Computed values

SiC, Mo migration by the interstitial mechanism, 3C, charge 0 by RPA+ on r²SCAN's orbitals (remark: this method missed its lab check) => 3D migration barrier 2.64 eV
NpSe2BrCl (P-1), 237Np Mössbauer spectrum by r²SCAN+rVV10 => Np isomer shift δ (vs. NpAl2) 11 mm/s